Calculated properties

r²SCAN+rVV10 predicts that AsCl6CsHg in No. 149 has a nearest neighbours (As–Cl) of 2.51 Å, a nearest neighbours (Hg–Cl) of 2.67 Å and a nearest neighbours (Cs–Cl) of 3.42 Å. r2SCAN meta-GGA gives O16Rh3Sr8Ta in No. 82 a nearest neighbours (Ta–O) of 1.93 Å, a nearest neighbours (Rh–O) of 1.97 Å and a nearest neighbours (Sr–O) of 2.43 Å. r²SCAN+rVV10 gives Sb3Sn in No. 166 a nearest neighbours (Sb–Sb) of 2.87 Å and a nearest neighbours (Sn–Sb) of 2.98 Å. r2SCAN meta-GGA gives NiPt2 in Pnma a nearest neighbours (Ni–Pt) of 2.58 Å. r2SCAN meta-GGA gives InNb2Rh3 in No. 123 a nearest neighbours (Nb–Rh) of 2.75 Å and a nearest neighbours (Rh–In) of 2.81 Å. r2SCAN meta-GGA gives BGa2Ir3 in No. 25 a nearest neighbours (Ir–B) of 2.18 Å and a nearest neighbours (Ir–Ga) of 2.58 Å. r2SCAN meta-GGA gives GaIrMnRh in No. 216 a nearest neighbours (Mn–Ir) of 2.62 Å, a nearest neighbours (Mn–Rh) of 2.62 Å and a nearest neighbours (Rh–Ga) of 2.62 Å. r²SCAN+U predicts that Cs4Pu3O10 in P-1 has a nearest neighbours (Pu–O) of 1.90 Å and a nearest neighbours (Cs–O) of 3.11 Å.